Computed values

HSE06 gives a pair made of substitutional magnesium on the gallium site and substitutional cadmium on the gallium site in wurtzite gallium mononitride an association energy (positive = bound) for Fermi energy at the valence band edge of 0.40 eV, an association energy (positive = bound) for Fermi energy at mid-gap of -0.50 eV, an association energy (positive = bound) for Fermi energy at the conduction band edge of -0.50 eV and an association energy (positive = bound) for neutral pair from neutral constituents of 0.40 eV.

r2SCAN gives K₂EuF₆ (No. 71) a number of electrons in occupied 3p states per K atom of 6.0, a barycentre of the filled part of the K 3p band referenced to the valence band edge Ev of -9.13 eV, a number of electrons in occupied 5d states per Eu atom of 1.0, a barycentre of the filled part of the Eu 5d band referenced to the valence band edge Ev of -2.25 eV, a number of electrons in occupied 4f states per Eu atom of 5.9 and a barycentre of the filled part of the Eu 4f band referenced to the valence band edge Ev of -1.54 eV.

r²SCAN + SOC gives free carriers (electrons) in LiSi₂B (No. 137) a (S²σ/τ)_max at T = 300 K of 41 ×10¹⁰ W/(m K² s), a (S²σ/τ)_max at T = 600 K of 86 ×10¹⁰ W/(m K² s) and a (S²σ/τ)_max at T = 900 K of 110 ×10¹⁰ W/(m K² s).

r²SCAN+rVV10 gives hexagonal MoN (10-10)/orthorhombic HfSi₂ (010) a work of separation per unit area of 3.35 J/m², a minimum atom–atom distance between film and substrate of 2.19 Å and a work function difference (MoN minus HfSi₂) of 0.16 eV.

HSE06 predicts that a pair made of a substitutional sulfur atom and a substitutional boron atom in diamond-cubic germanium has an association energy (positive = bound) for B_Ge⁻ + S_Ge²⁺ ⇌ (B_Ge–S_Ge)⁺ of 0.32 eV and an association energy (positive = bound) for B_Ge⁻ + S_Ge⁺ ⇌ (B_Ge–S_Ge)⁰ of 0.20 eV.

a dielectric-dependent hybrid + SOC predicts that the YInO₃–LaScO₃ heterointerface on a (001) LaScO₃ substrate has a valence-band offset (YInO₃ minus LaScO₃) of 0.130 eV, a computed band gap Eg of YInO₃ of 4.737 eV and a computed band gap Eg of LaScO₃ of 6.168 eV.

r2SCAN gives Li₂CoGeS₄ (No. 7) (temperature: 300 K) a lattice thermal conductivity of 9.7 W/(m·K), a lattice thermal conductivity without isotope scattering of 9.9 W/(m·K), a lattice thermal conductivity at a grain size of 100 nm of 4.9 W/(m·K), a thermal diffusivity α (lattice only) of 5.4 mm²/s, a heat capacity at constant volume (Cv) of 1.82 MJ/(m³ K) and an anharmonic linewidth/frequency (heat-capacity-weighted, %) of 1.1.

PET-OMat-S (machine-learned potential) predicts that ZrCoZn (Imma) has a lowest optical phonon frequency at Γ (imaginary shown as negative) of -53.43 cm⁻¹.